crystal & symmetry & method & result \\
\hline
ZnLuAlTe4 & I-4 & HSE06 & unit cell volume 494.8 Å³; number of formula units Z 2; volume per atom 35.34 Å³ \\
Ba$_2$GeSe$_4$ & P2$_1$/m & r²SCAN+rVV10 & unit cell volume (14 atoms) 429.5 Å³ \\
Mg$_3$PdZn & C2/m & r2SCAN & unit cell volume (Z = 4) 349.6 Å³ \\
Co$_2$WSiGe & Cmcm & r2SCAN & unit cell volume 253.7 Å³; number of formula units Z 4 \\
alpha-caustic soda & Cmcm & rev-vdW-DF2 & unit cell volume (Z = 4) 129.5 Å³ \\
YAg$_3$Ga$_3$ & P2$_1$/m & r2SCAN & unit cell volume 259.3 Å³; number of formula units Z 2 \\
KTaWO6 & Ima2 & r2SCAN & unit cell volume (36 atoms) 564.8 Å³; volume per atom 15.69 Å³ \\
ordered PdGe$_{0.5}$Si$_{0.5}$ & P4mm & PBEsol & unit cell volume (4 atoms) 58.66 Å³ \\
YRhNiIn & Imm2 & r2SCAN & unit cell volume 140.5 Å³; number of atoms in the cell 8; volume per atom 17.57 Å³ \\
TaCo2Ni & P4/mmm & r²SCAN+rVV10 & unit cell volume 46.91 Å³; number of atoms in the cell 4 \\
rock-salt argentous fluoride & - & r2SCAN & unit cell volume 119.2 Å³; number of atoms in the cell 8; volume per atom 14.90 Å³ \\
PtCo$_2$Si$_3$ & P4/mmm & PET-OMat-S (machine-learned potential) & unit cell volume 72.13 Å³; number of atoms in the cell 6 \\
La$_2$ZrS$_5$ & Pnma & revTPSS & unit cell volume 697.0 Å³; number of atoms in the cell 32; volume per atom 21.78 Å³ \\
3R-calcium disilicide & R-3m & PET-MAD-S 1.6 (machine-learned potential) & unit cell volume (hexagonal axes, Z = 3) 202.0 Å³ \\
HfZrS$_3$O & Pm & MACE-MPA-0 (machine-learned potential) & unit cell volume 118.5 Å³; number of atoms in the cell 6; volume per atom 19.75 Å³ \\
Cu2InAlO4 & R-3m & SevenNet-0 (machine-learned potential) & unit cell volume (hexagonal axes, 24 atoms) 291.8 Å³ \\
VRh & Cmmm & r²SCAN+rVV10 & unit cell volume (8 atoms) 106.5 Å³ \\
Pb$_6$SiO$_8$ & F-43m & r²SCAN+rVV10 & unit cell volume (60 atoms) 1174 Å³ \\
Hf$_2$PtSe$_4$TeS & Cm & r²SCAN+rVV10 & unit cell volume 437.8 Å³; number of atoms in the cell 18 \\
BaAgZnSn2 & I-4m2 & r2SCAN & unit cell volume 264.9 Å³; number of formula units Z 2; volume per atom 26.49 Å³ \\
NaAg2InBr6 & R3 & r²SCAN+rVV10 & unit cell volume (hexagonal axes, 30 atoms) 829.8 Å³; volume per atom 27.66 Å³ \\
CaNiPd & Imma & r2SCAN & unit cell volume 202.7 Å³; number of atoms in the cell 12; volume per atom 16.89 Å³ \\
GdAg$_3$Br$_6$ & C2 & r²SCAN+rVV10 & unit cell volume (Z = 2) 560.2 Å³ \\
In$_6$N$_5$P & Cm & PET-MAD-S 1.6 (machine-learned potential) & unit cell volume 407.7 Å³; number of formula units Z 2 \\
Zr$_6$Sn$_2$C & P2$_1$/c & r2SCAN & unit cell volume (Z = 2) 386.1 Å³ \\
hexagonal tungsten bronze ferric fluoride & - & r²SCAN+U & unit cell volume (Z = 12) 713.3 Å³ \\
AcTcSi & P4/nmm & r2SCAN & unit cell volume (Z = 2) 142.4 Å³ \\
cadmium niobate & C2/m & PBEsol & unit cell volume (22 atoms) 337.6 Å³ \\
B1 strontium monoselenide & - & PET-MAD-S 1.6 (machine-learned potential) & unit cell volume 246.5 Å³; number of atoms in the cell 8; volume per atom 30.81 Å³ \\
Al$_3$Ga$_5$As$_8$ & Cm & PBE & unit cell volume 757.4 Å³; number of formula units Z 2 \\
Na2Hg2Te3 & R-3m & optB86b-vdW & unit cell volume (hexagonal axes, Z = 3) 647.9 Å³; volume per atom 30.85 Å³ \\
Rb2PdBrCl2I & Amm2 & PET-MAD-S 1.6+D3(BJ) (machine-learned potential) & unit cell volume (14 atoms) 478.8 Å³ \\